Calculated properties

TlPbCrCl6 (space group P312) | r²SCAN+U+rVV10 | hole effective mass in the ab plane 2.2 m_0 | m*h,∥c 4.6 m_0